Simulation summary

r2SCAN predicts that SmMoFe11 (Imm2) has a unit cell volume of 352.0 Å³ and a number of atoms in the cell of 26.
EAM (force field) predicts that MgPdAg6 (Fmmm) has a unit cell volume of 552.4 Å³ and a number of formula units Z of 4.
HSE06 predicts that Ti2TaWN2 (P4mm) has a unit cell volume of 73.03 Å³ and a number of formula units Z of 1.
r2SCAN gives NaAgAs2O6 (C2/c) a unit cell volume of 547.6 Å³, a number of atoms in the cell of 40 and a volume per atom of 13.69 Å³.
PBEsol gives FeCo8S8 (Fm-3m) a unit cell volume (68 atoms) of 888.7 Å³.
r2SCAN gives La3Ni2PtSn3 (P-62m) a unit cell volume of 205.2 Å³ and a number of atoms in the cell of 9.
SevenNet-0 (machine-learned potential) predicts that InGa3N4 (Cm) has a unit cell volume of 204.3 Å³, a number of atoms in the cell of 16 and a volume per atom of 12.77 Å³.
PBE gives SbAlP2 (P-4m2) a unit cell volume (4 atoms) of 101.3 Å³.
PBEsol predicts that YCuC (P42/mmc) has a unit cell volume of 92.35 Å³ and a number of atoms in the cell of 6.
r²SCAN+rVV10 predicts that Rb2SnAs2 (Ibam) has a unit cell volume (20 atoms) of 718.2 Å³.
r²SCAN+U+rVV10 gives AgMnCl3 (C2/m) a unit cell volume (Z = 4) of 447.8 Å³.
r2SCAN predicts that ThO (Fm-3m) has a unit cell volume (Z = 4) of 131.3 Å³ and a volume per atom of 16.41 Å³.